Calculations on the cesium chromium plutonium oxide CsCrPuO6 (space group #74) with r²SCAN+U yield an E above hull of 219 meV per atom, a D(EF) of 0.07 per eV per atom, a bare Sommerfeld coefficient of 1.62 mJ/(mol K²), a density of 6.29 g/cm^3 and a density of states at the Fermi level with spin-orbit coupling of 0.08 per eV per atom.

With r²SCAN+rVV10, we obtain for the cesium erbium copper selenide CsErCuSe3 (space group #63) an E above hull of 27 meV per atom, a D(EF) of 0.58 per eV per atom, a bare Sommerfeld coefficient of 8.28 mJ/(mol K²), a density of 5.93 g/cm^3 and a μ_net without 4f moments of 0.00 μB per formula unit.

Calculations on Sc2HfIr3Ge3 (space group Amm2) with r2SCAN yield an E above hull of 0.0 meV per atom, an atomisation energy per atom of 6.26 eV/atom, a D(EF) of 0.37 per eV per atom, a bare Sommerfeld coefficient of 7.74 mJ/(mol K²), a density of 11.97 g/cm^3 and a heat of formation with spin-orbit effects included of -0.981 eV/atom.

Calculations on RuCl2F (space group #71) with r²SCAN+rVV10 yield an E above hull of 28 meV per atom, an atomisation energy per atom of 3.70 eV/atom, a D(EF) of 0.49 per eV per atom, a bare Sommerfeld coefficient of 4.56 mJ/(mol K²) and a density of 4.19 g/cm^3.

Calculations on LaPtGa (space group P-6m2) with r2SCAN yield an E above hull of 26 meV per atom, an atomisation energy per atom of 5.25 eV/atom, a D(EF) of 0.59 per eV per atom, a bare Sommerfeld coefficient of 4.17 mJ/(mol K²), a density of 9.78 g/cm^3 and a heat of formation with spin-orbit effects included of -1.084 eV/atom.

With r2SCAN, we obtain for the scandium gallium silicide ScGaSi (space group #63) an E above hull of 91 meV per atom, an atomisation energy per atom of 4.37 eV/atom, a D(EF) of 0.49 per eV per atom, a bare Sommerfeld coefficient of 3.48 mJ/(mol K²) and a density of 4.52 g/cm^3.

Calculations on the Ba-Pd-Au-Bi compound Ba2Pd6AuBi (space group #148) with r2SCAN yield an E above hull of 78 meV per atom, an atomisation energy per atom of 3.91 eV/atom, a D(EF) of 0.26 per eV per atom, a bare Sommerfeld coefficient of 6.0 mJ/(mol K²), a density of 9.39 g/cm^3 and a heat of formation with spin-orbit effects included of -0.462 eV/atom.

With r2SCAN, we obtain for the Hf-Zr-Rh compound HfZrRh (space group #63) an E above hull of 15 meV per atom, an atomisation energy per atom of 6.45 eV/atom, a D(EF) of 0.69 per eV per atom, a bare Sommerfeld coefficient of 4.86 mJ/(mol K²), a density of 10.91 g/cm^3 and a heat of formation with spin-orbit effects included of -0.621 eV/atom.

With r2SCAN, we obtain for the lanthanum magnesium platinum phosphide LaMgPt2P2 (space group #164) an E above hull of 45 meV per atom, an atomisation energy per atom of 5.12 eV/atom, a D(EF) of 0.20 per eV per atom, a bare Sommerfeld coefficient of 2.88 mJ/(mol K²), a density of 9.03 g/cm^3 and a heat of formation with spin-orbit effects included of -1.141 eV/atom.

Calculations on ZrPt9Ga2 (space group P4/mmm) with r2SCAN yield an E above hull of 4 meV per atom, an atomisation energy per atom of 5.90 eV/atom, a D(EF) of 0.59 per eV per atom, a bare Sommerfeld coefficient of 16.7 mJ/(mol K²), a density of 17.86 g/cm^3 and a heat of formation with spin-orbit effects included of -0.662 eV/atom.

Calculations on the La-Cu-Zn compound La2Cu5Zn (space group #63) with r2SCAN yield an E above hull of 48 meV per atom, an atomisation energy per atom of 3.76 eV/atom, a D(EF) of 0.55 per eV per atom, a bare Sommerfeld coefficient of 10.32 mJ/(mol K²) and a density of 7.39 g/cm^3.

Calculations on Zr6NbBi2 (space group P-62m) with r2SCAN yield an E above hull of 24 meV per atom, an atomisation energy per atom of 5.28 eV/atom, a D(EF) of 0.77 per eV per atom, a bare Sommerfeld coefficient of 16.47 mJ/(mol K²), a density of 8.41 g/cm^3 and a heat of formation with spin-orbit effects included of -0.243 eV/atom.

With r2SCAN, we obtain for CuMnCrS4 (space group Imma) an E above hull of 0.0 meV per atom, an atomisation energy per atom of 4.07 eV/atom, a D(EF) of 0.19 per eV per atom, a bare Sommerfeld coefficient of 3.22 mJ/(mol K²) and a density of 4.16 g/cm^3.

Calculations on the Y-Ir-Sn compound Y3IrSn2 (space group #62) with r2SCAN yield an E above hull of 2 meV per atom, an atomisation energy per atom of 5.23 eV/atom, a D(EF) of 0.43 per eV per atom, a bare Sommerfeld coefficient of 6.06 mJ/(mol K²), a density of 7.36 g/cm^3 and a heat of formation with spin-orbit effects included of -0.891 eV/atom.

With r2SCAN, we obtain for the Ti-Ir compound Ti5Ir (space group #65) an E above hull of 51 meV per atom, an atomisation energy per atom of 5.45 eV/atom, a D(EF) of 0.84 per eV per atom, a bare Sommerfeld coefficient of 11.94 mJ/(mol K²), a density of 7.36 g/cm^3 and a heat of formation with spin-orbit effects included of -0.358 eV/atom.

Calculations on Y4GaSn (space group C2/c) with r2SCAN yield an E above hull of 87 meV per atom, an atomisation energy per atom of 4.34 eV/atom, a D(EF) of 0.57 per eV per atom, a bare Sommerfeld coefficient of 8.04 mJ/(mol K²), a density of 5.27 g/cm^3 and a heat of formation with spin-orbit effects included of -0.574 eV/atom.